crystal; symmetry; method; result
AmP3O9; C2221; HSE06; calculated E_g^dir 3.67 eV
Cd3B4O9; Cmm2; HSE06; "calculated E_g^dir 4.46 eV; calculated SOC-corrected band gap 4.26 eV; ρ 5.92 g/cm3; E_compound − E_competing phases 128 meV atom⁻¹"
Ba2UO10P2; C2/m; HSE06; "calculated E_g^dir 4.25 eV; calculated SOC-corrected band gap 4.06 eV; calculated minimum direct band gap with spin-orbit coupling 4.10 eV"
ZrAl4Mg2SiN8; P1; r2SCAN; calculated E_g^dir 4.28 eV
Cu2SiO3; Cmc2_1; HSE06; "calculated E_g^dir 3.06 eV; ρ 4.44 g/cm3; E_compound − E_competing phases 121 meV atom⁻¹"
Ta2Ti2Sr2NaKN8; P4mm; HSE06; calculated E_g^dir 1.32 eV
K2PaPo3; C2/m; r²SCAN+rVV10; "calculated E_g^dir 0.96 eV; calculated SOC-corrected band gap 0.72 eV"
C7H9ClO3; P21; HSE06; "calculated E_g^dir 4.42 eV; calculated SOC-corrected band gap 4.40 eV"
BaP2TeS8; R-3; HSE06; "calculated E_g^dir 1.98 eV; calculated SOC-corrected band gap 1.71 eV; calculated minimum direct band gap with spin-orbit coupling 1.87 eV"
TiGeMoO6; P-31c; HSE06; calculated E_g^dir 1.58 eV
Cs3PaPu3Se8; R-3m; HSE06; calculated E_g^dir 1.84 eV
CdOsK2H6; P-3m1; HSE06; "calculated E_g^dir 3.51 eV; calculated SOC-corrected band gap 3.08 eV; calculated minimum direct band gap with spin-orbit coupling 3.35 eV"